{"formula": "SnGe3Si2N8", "sg": "#6", "xc": "PBE+D3", "conduction-band effective mass [mₑ]": 0.30}
{"formula": "ZnO", "case": "(0001) in-plane biaxial strain of +3.6%, no out-of-plane cell relaxation", "xc": "PBEsol", "conduction-band effective mass [mₑ]": 0.11, "observed": "unstrained ZnO (hexagonal, P63mc): electron mass = 0.27 m_e (300 K)"}